Simulation summary

ZrGa3 in I4/mmm / PET-MAD-S 1.6 (machine-learned potential) / cell volume (8 atoms) 137.3 Å³ / volume per atom 17.16 Å³
AlBSb2 in P-4m2 / PBEsol / cell volume (Z = 1) 93.34 Å³ / volume per atom 23.34 Å³
W2Mo in Cmmm / EAM (force field) / cell volume 190.7 Å³ / number of formula units Z 4
BaCaTi2O6 in Imm2, no. 44 / PBE / cell volume 254.5 Å³ / number of formula units Z 2
SrYRh2 in P4/mmm / r2SCAN / cell volume 86.16 Å³ / number of atoms in the cell 4
NbPd in P4/mmm / SG4 / cell volume (2 atoms) 31.43 Å³
Ga3Al2BAs6 in Cm / SOGGA11 / cell volume (Z = 2) 507.8 Å³
YbZnGe in P6_3/mmc, no. 194 / r2SCAN / cell volume (Z = 2) 121.0 Å³
TiFe14Ge in Cmmm, no. 65 / r2SCAN / cell volume 385.0 Å³ / number of atoms in the cell 32
Sb2O3 in P42/mcm / LDA / cell volume 146.8 Å³ / number of atoms in the cell 10 / volume per atom 14.68 Å³
Ni2Al in P-3m1 / LDA / cell volume 64.97 Å³ / number of formula units Z 2
Cs2HfBr5I in I4mm, no. 107 / vdW-DF-cx / cell volume 657.0 Å³ / number of formula units Z 2
Ga3BN2As2 in P1 / PET-OMat-S (machine-learned potential) / cell volume (Z = 1) 120.9 Å³
BeZnS2 in P6_3mc, no. 186 / PET-OMat-S (machine-learned potential) / cell volume 138.4 Å³ / number of formula units Z 2
CaLaCoCu in C2, no. 5 / PET-OMat-S (machine-learned potential) / cell volume (Z = 2) 182.4 Å³
NiAs-type niobium monosulfide / r2SCAN / cell volume (4 atoms) 62.37 Å³